DFT results

We ran rev-vdW-DF2 on TbTeBr in Pmmn and found that its volume is 34.7 A^3/atom.

We ran r²SCAN+U on monoclinic CuO (copper monoxide) in P2_1/c and found that its enthalpy of formation is -0.77 eV per atom. Experimentally, CuO (C2/c) has a formation enthalpy of -37.1 kcal/mol, or -0.804 eV/atom (298 K).

When trigonal TlGdSe2O8 in P-3m1 is calculated with r2SCAN, the conduction-band effective mass parallel to the ab plane is 0.97 m0 and the electron m* (∥ c) is 2.2 m0.

We ran r²SCAN+rVV10 on orthorhombic Pt3Fr2S4 in Fmmm and found that its valence-band separation Ev1 − Ev2 is 0.28 eV.

We ran r2SCAN on orthorhombic InTi2 in Cmcm and found that its per-atom electron population of the occupied Ti(3d) states is 2.9, its band center ε_3d − EF of occupied Ti states is -1.10 eV, its per-atom electron population of the occupied In(5s) states is 1.2, its band center ε_5s − EF of occupied In states is -6.05 eV, its per-atom electron population of the occupied In(5p) states is 2.6 and its band center ε_5p − EF of occupied In states is -2.48 eV.

We ran r²SCAN+rVV10 on cubic SrTiO3(110)/cubic ZnAl2O4(110) and found that its W_sep is 2.80 J m-2, its closest atomic contact across the interface is 1.80 angstrom and its dipole-induced potential shift at the interface is -1.20 eV.

We ran r2SCAN on the 119Sn Mössbauer spectrum of Sc3FeAl3Sn2 in P-62m and found that its Sn isomer shift δ (vs. CaSnO3 or SnO2) is 1.74 mm/s, its QS(Sn) is 0.68 mm/s, its tin electric field gradient (Vzz) is -8.15 ×10²¹ V/m² and its quadrupole asymmetry parameter for tin is 0.00.

We ran r²SCAN+rVV10 on orthorhombic Pd3Cs2S4 in Fmmm (evaluated at temperature T = 600 K) and found that its median speed of heat-carrying phonons along the highest-κ direction is 1.5 km/s and its median phonon scattering time for heat-carrying modes in the direction of best heat conduction is 3.4 ps.

We ran r2SCAN on monoclinic Ga3Rh2Sc2 in C2/m and found that its DOS at EF is 0.46 per eV per atom.

We ran optB86b-vdW on Hf incorporated on the Sc sublattice in tetragonal ScY4As5 in I4/m (1 in every 4 substituted) (remark: doubtful: it includes the strain energy of another functional's geometry) and found that its substitutional energy is 0.58 eV.

When RbAgBiCl6 in C2 is calculated with r²SCAN+rVV10, the average electron effective mass is 20.00 m0.

We ran r²SCAN with the coupling to phonons on trigonal In4O in P-3m1 (spin-orbit: if heavy) and found that its Sommerfeld constant from r2SCAN with any spin-orbit coupling correction included is 6.99 mJ/(mol K²).

We ran r2SCAN on trigonal ScCuS2 in P3m1 and found that its absolute value of eQV_zz/h at the scandium nucleus is 2.96 MHz and its frequency of the uppermost Sc NQR line is 0.635 MHz.

When orthorhombic Al2Ca5P6 in Pbam (evaluated at temperature T = 600 K) is calculated with r2SCAN, the lattice thermal conductivity along the a axis within a single 100 nm grain is 1.8 W/mK, the b-axis lattice thermal conductivity of a single 100 nm grain is 1.5 W/mK and the c-axis κph within one 100 nm crystallite is 2.6 W/mK.

We ran r²SCAN+rVV10 on monoclinic HfLiNaTe3 in P2_1/m and found that its E above hull is 38 meV atom⁻¹, its atomisation energy per atom is 3.87 eV per atom, its ρ is 5.85 g/cm³ and its formation energy with SOC is -1.041 eV per atom.

When triclinic Ta2Bi4O11 in P-1 is calculated with HSE06, the calculated Eg is 4.01 eV.